Computed values

According to r2SCAN meta-GGA, Li2Ca3Ga9 in Immm has a net magnetic moment of 0.00 μB per formula unit. At the DFT (PBEsol) level, RhCo3Pt2 in P-3m1 (remark: another spin order may be lower) shows a net magnetic moment of 6.86 μB/formula unit. At the rev-vdW-DF2 level, Pt2S3 in R-3m shows a magnetic moment of 0.00 μB per formula unit. At the HSE06 hybrid DFT level, Si7Se12S2 in C2 shows a magnetic moment of 0.00 μB per formula unit. At the optPBE-vdW level, NbWCo10Pt2Al2 in Imm2 (remark: another spin order may be lower) shows a net moment per formula unit of 7.91 μB. At the r²SCAN+U level, tetragonal perovskite PbVO3 shows a magnetic moment of 0.00 μB per formula unit. At the r2SCAN meta-GGA level, VCr3Ni3 in Amm2 (remark: the magnetic order is undecided) shows a total spin moment per formula unit of 0.66 μB. According to r2SCAN meta-GGA, LiTaS3 in C2/m has a net moment per formula unit of 0.00 μB.